Within r²SCAN, molybdic anhydride in P6$_{3}$, hexagonal is found to have a maximum polar LO phonon wavenumber of 939 1/cm.
WNbCa$_{2}$O$_{6}$ in P2$_{1}$/c, monoclinic was studied in r²SCAN+U and HSE06, where its maximum polar LO phonon wavenumber equals 687 1/cm.
W$_{2}$CuSmO$_{8}$ in P$\bar{1}$, triclinic was studied in r²SCAN, where its maximum polar LO phonon wavenumber equals 956 1/cm.